First-principles data

At the r2SCAN+D3(BJ) level, orthorhombic MoTe4Ti (Pmn21) shows a unit cell volume of 306.6 Å³ and a number of atoms in the cell of 12.
At the hybrid DFT (HSE06) level, rhombohedral MgO3Zr (R-3) shows a unit cell volume (hexagonal axes) of 347.1 Å³ and a number of formula units Z of 6.
At the DFT (r2SCAN) level, cubic AlGaNi (F-43m) shows a unit cell volume of 177.7 Å³ and a number of atoms in the cell of 12.
According to r2SCAN+rVV10, orthorhombic AlAs2Cu3 (Amm2) has a unit cell volume (Z = 26) of 2562 Å³.